formula  symmetry  system  functional  remark  result
C6H4Cl2N2NiS  Pmma, #51  -  r2SCAN+rVV10  -  magnon bandwidth 30 meV; fastest magnon speed 3.6 km/s
Ag3ZrF8  Pm-3m, #221  -  DFT (r2SCAN)  -  Curie temperature 70 K; mean field temperature 88 K; Curie Weiss temperature 88 K; magnon bandwidth 209 meV
GeAsSe  C2/m, #12  at T = 300 K  r2SCAN+rVV10  -  lattice thermal conductivity 7.6 W/(m K); isotopically pure lattice thermal conductivity 8.0 W/(m K); lattice thermal conductivity in 100 nm grains 5.3 W/(m K); lattice thermal diffusivity 4.9 mm²/s; isochoric heat capacity 1.56 MJ/(m³ K); heat capacity weighted anharmonic linewidth percent of frequency 0.76
ordered Ge0.5Si0.5  Pmma, #51  -  DFT (r2SCAN)  -  energy above hull 10 meV/atom; cohesive energy 4.26 eV/atom; density 3.91 g/cm³
cubic NaF(100) on rhombohedral SbI3(10-11)  -  -  r2SCAN+rVV10  -  work of separation 0.128 J/m²; shortest distance across 3.09 Å; interface dipole -0.343 eV
Zr3Ga3Al  C2/m  -  DFT (r2SCAN)  -  elastic constant (C46) -3.8 GPa
YbRhF6  Fm-3m, #225  -  DFT (r2SCAN)  -  mean electron mass 40.00 m_e
cubic CuBr(110)/cubic CdS(110) interface  -  -  r2SCAN+rVV10 with dielectric-dependent hybrid r2SCAN band edges  not checked against measurements  valence offset (film less substrate) 1.00 eV; conduction offset (film less substrate) 1.07 eV